Simulation summary

r2SCAN predicts that LaIr₃B₂ in P6/mmm, no. 191 has a principal component of the electric field gradient at the lanthanum site of 32.6 ×10²¹ V/m², a La quadrupolar asymmetry parameter ηQ of 0.00, a La quadrupolar coupling constant CQ (absolute value) of 163 MHz, a maximum lanthanum nuclear quadrupole resonance (NQR) frequency of 34.8 MHz and a B quadrupolar asymmetry parameter ηQ of 0.00.
HSE06 gives the (010) surface of VNiGe in P21/m (4.0 Å film) a theoretical bandgap energy of 0.00 eV.
r²SCAN+rVV10 with HSE06 band edges gives rhombohedral MoS₂(0001) contacted by cubic TaIr₃(111) (remark: this method failed a lab check: a barrier's change between two metals on one substrate) an electron injection barrier of 0.48 eV and a hole injection barrier of 0.93 eV.
r2SCAN predicts that TiTa₂AlC₂ in P6₃/mmc, no. 194 (remark: metallic, and in good metals electrons carry most of the heat) has a carrier thermal conductivity at 300 K according to the Wiedemann–Franz law of 36 W/(m·K), a Pugh's ratio B/G of 1.41, a vl of 6.52 km s⁻¹, a transverse speed of sound of 3.93 km s⁻¹, an average sound speed v_avg of 4.35 km s⁻¹, a θ_Debye of 552 K and a theoretical minimum κL of 1.5 W/(m·K).
r2SCAN gives SrZrSi₂O₇ in C2, no. 5 (remark: signs depend on the cell's orientation) an ionic Pockels coefficient r41 of 2.17 pm/V, an ionic Pockels coefficient r43 of -1.64 pm/V, an ionic Pockels coefficient r32 of -1.30 pm/V, an ionic Pockels coefficient r22 of 0.60 pm/V, an ionic Pockels coefficient r52 of 0.47 pm/V and an ionic Pockels coefficient r63 of 0.31 pm/V.
PET-OMat-S+D3(BJ) (machine-learned potential) predicts that Bi₃S₃O₂ in I4/mmm, no. 139 ((001)-plane biaxial strain: +1.6%) has a lowest Γ-point phonon frequency excluding acoustic modes (imaginary reported as negative) of 11.52 cm^-1.
r2SCAN gives Sr3Zn4Ga4 in Immm a plasma energy ħω_p of 4.62 eV, a square root of the mean-square Fermi velocity of 6.51 ×10⁵ m/s, a λ × ρ0 of 15.4 ×10⁻¹⁶ Ω m², a plasma frequency along the direction where it is lowest of 3.80 eV, a largest principal value of ωp of 5.33 eV and a resistivity × MFP along the best axis of 11.3 ×10⁻¹⁶ Ω m².
r²SCAN+U gives Sr₃Nb₂VO₉ in P3̄m1, no. 164 a bulk modulus B0 of 159 GPa.
r2SCAN gives BaRhF₅ in P2₁2₁2₁, no. 19 (at 600 kelvin) a κph ∥ a of 0.83 W/(m·K), a lattice thermal conductivity κl in the b direction of 0.84 W/(m·K) and a lattice thermal conductivity along the c axis of 0.92 W/(m·K).
r²SCAN+rVV10 predicts that C14H9BrN2O2 in P21 has a principal component of the electric field gradient at the bromine site of 73.8 ×10²¹ V/m², a Br quadrupolar asymmetry parameter ηQ of 0.12, a Br quadrupolar coupling constant CQ (absolute value) of 551 MHz and a maximum bromine nuclear quadrupole resonance (NQR) frequency of 276 MHz.
r2SCAN predicts that Sc₂ZrInB in P4/mmm, no. 123 has a single-crystal elastic constant C11 of 204 GPa, a single-crystal elastic constant C12 of 39.8 GPa, a single-crystal elastic constant C13 of 32.3 GPa, a single-crystal elastic constant C33 of 235 GPa, a single-crystal elastic constant C44 of 70.0 GPa and a single-crystal elastic constant C66 of 70.6 GPa.
r²SCAN+rVV10 predicts that the (110) Al₂TeS₂ surface in I4₁md, no. 109 (S termination above Al) has a surface energy γ of 0.69 J m⁻².